chromium titanium telluride (CrTi₂Te₆) (C2/m, monoclinic) was studied in r2SCAN+rVV10, where its tellurium 5p occupation number per atom equals 4.3 and its normalized first moment of the occupied Te 5p projected density of states about EF equals -2.65 eV.
Within DFT-HSE06, strontium calcium hafnium nitride (SrCaHf₂N₄) (P4mm, tetragonal) is found to have a lowest optical-branch frequency at the BZ center (negative for an imaginary mode) of -60.21 cm-1.
K5Te3 (I4/m) was studied in r2SCAN+rVV10 and r2SCAN, where its isotropic average of the electronic dielectric tensor equals 4.27.
Within DFT-HSE06, LiBiS2 (I41/amd) is found to have a birefringence at 248 nm from the HSE06 band structure of 1.728 and a refractive index n at 248 nm from the HSE06 band structure of 1.73.
Within DFT-r2SCAN, calcium lead selenide (CaPbSe₂) (R3̄m, rhombohedral) is found to have a lowest optical-branch frequency at the BZ center (negative for an imaginary mode) of 57.64 cm-1, an average lattice thermal conductivity at 300 K of 1.684 W/(m·K), a lattice thermal conductivity κ⊥ (normal to c) at 300 K of 1.652 W/(m·K), a c-axis phonon thermal conductivity κph at T = 300 K of 1.748 W/(m·K) and an average κL at 300 K (isotopically pure) of 1.696 W/(m·K).
Within DFT-r2SCAN, LaZrCo (P4/nmm) is found to have a minimum lanthanum–cobalt bond distance d_min of 2.56 Å and a minimum zirconium–cobalt bond distance d_min of 2.61 Å.
Substitutional Pt in bcc W (1/32 substitution) was studied in MACE-MPA-0 (machine-learned potential), where its substitution energy equals 0.9 eV.
Within DFT-r2SCAN, GeVS2 (P63/mmc) is found to have a germanium 4s occupation number per atom of 1.8, a normalized first moment of the occupied Ge 4s projected density of states about EF of -7.52 eV, a germanium 4p occupation number per atom of 2.1, a vanadium 3d occupation number per atom of 4.0, a normalized first moment of the occupied V 3d projected density of states about EF of -2.45 eV and a sulfur 3p occupation number per atom of 4.4.